DFT results

Mg2Ag2Al (space group C2/c); DFT (r2SCAN); 11 component of the elastic stiffness tensor in Voigt notation 153 GPa; 12 component of the elastic stiffness tensor in Voigt notation 52.1 GPa; 13 component of the elastic stiffness tensor in Voigt notation 44.7 GPa; 22 component of the elastic stiffness tensor in Voigt notation 56.8 GPa; 23 component of the elastic stiffness tensor in Voigt notation 43.6 GPa; 33 component of the elastic stiffness tensor in Voigt notation 113 GPa
C14H13N3OS (space group P-1); r2SCAN+rVV10; 24 component of the elastic stiffness tensor in Voigt notation 1.1 GPa; 25 component of the elastic stiffness tensor in Voigt notation -3.4 GPa; 26 component of the elastic stiffness tensor in Voigt notation -4.6 GPa; 34 component of the elastic stiffness tensor in Voigt notation 3.5 GPa; 35 component of the elastic stiffness tensor in Voigt notation 1.4 GPa; 36 component of the elastic stiffness tensor in Voigt notation -0.4 GPa
BCT-ZnO; DFT (r2SCAN); 11 component of the elastic stiffness tensor in Voigt notation 156 GPa; 12 component of the elastic stiffness tensor in Voigt notation 110 GPa; 13 component of the elastic stiffness tensor in Voigt notation 127 GPa; 33 component of the elastic stiffness tensor in Voigt notation 241 GPa; 44 component of the elastic stiffness tensor in Voigt notation 33.2 GPa; 66 component of the elastic stiffness tensor in Voigt notation 47.6 GPa
ThSbTe (space group P4/nmm); r2SCAN+rVV10; 11 component of the elastic stiffness tensor in Voigt notation 109 GPa; 12 component of the elastic stiffness tensor in Voigt notation 66.8 GPa; 13 component of the elastic stiffness tensor in Voigt notation 51.0 GPa; 33 component of the elastic stiffness tensor in Voigt notation 128 GPa; 44 component of the elastic stiffness tensor in Voigt notation 37.7 GPa; 66 component of the elastic stiffness tensor in Voigt notation 52.8 GPa
TiPd4Sn (space group C2/m); DFT (r2SCAN); 11 component of the elastic stiffness tensor in Voigt notation 230 GPa; 12 component of the elastic stiffness tensor in Voigt notation 158 GPa; 13 component of the elastic stiffness tensor in Voigt notation 119 GPa; 22 component of the elastic stiffness tensor in Voigt notation 205 GPa; 23 component of the elastic stiffness tensor in Voigt notation 161 GPa; 33 component of the elastic stiffness tensor in Voigt notation 193 GPa
TaPd9Al2 (space group P4/mmm); DFT (r2SCAN); 11 component of the elastic stiffness tensor in Voigt notation 257 GPa; 12 component of the elastic stiffness tensor in Voigt notation 165 GPa; 13 component of the elastic stiffness tensor in Voigt notation 159 GPa; 33 component of the elastic stiffness tensor in Voigt notation 245 GPa; 44 component of the elastic stiffness tensor in Voigt notation 105 GPa; 66 component of the elastic stiffness tensor in Voigt notation 109 GPa
KTlGeSe2S (space group C2/m); r2SCAN+rVV10; 46 component of the elastic stiffness tensor in Voigt notation -0.6 GPa
Be2Si2AsP3 (space group C2); DFT (r2SCAN); 11 component of the elastic stiffness tensor in Voigt notation 194 GPa; 12 component of the elastic stiffness tensor in Voigt notation 58.8 GPa; 13 component of the elastic stiffness tensor in Voigt notation 37.8 GPa; 22 component of the elastic stiffness tensor in Voigt notation 169 GPa; 23 component of the elastic stiffness tensor in Voigt notation 58.7 GPa; 33 component of the elastic stiffness tensor in Voigt notation 189 GPa
LaIrGa (space group P-62m); DFT (r2SCAN); 11 component of the elastic stiffness tensor in Voigt notation 92.6 GPa; 12 component of the elastic stiffness tensor in Voigt notation 76.2 GPa; 13 component of the elastic stiffness tensor in Voigt notation 110 GPa; 33 component of the elastic stiffness tensor in Voigt notation 142 GPa; 44 component of the elastic stiffness tensor in Voigt notation 42.4 GPa
Nb8O3(PO4)(P2O7)7 (space group P1); DFT (r2SCAN); 44 component of the elastic stiffness tensor in Voigt notation 45.6 GPa; 55 component of the elastic stiffness tensor in Voigt notation 45.3 GPa; 66 component of the elastic stiffness tensor in Voigt notation 39.0 GPa; 14 component of the elastic stiffness tensor in Voigt notation -8.3 GPa; 15 component of the elastic stiffness tensor in Voigt notation 1.7 GPa; 16 component of the elastic stiffness tensor in Voigt notation -8.7 GPa
La2Rh2Al (space group Cmce); DFT (r2SCAN); 44 component of the elastic stiffness tensor in Voigt notation 16.8 GPa; 55 component of the elastic stiffness tensor in Voigt notation 12.4 GPa; 66 component of the elastic stiffness tensor in Voigt notation 15.0 GPa
Au2NbVS4 (space group P-6m2); DFT (r2SCAN); 11 component of the elastic stiffness tensor in Voigt notation 138 GPa; 12 component of the elastic stiffness tensor in Voigt notation 29.3 GPa; 13 component of the elastic stiffness tensor in Voigt notation 68.5 GPa; 33 component of the elastic stiffness tensor in Voigt notation 407 GPa; 44 component of the elastic stiffness tensor in Voigt notation 27.2 GPa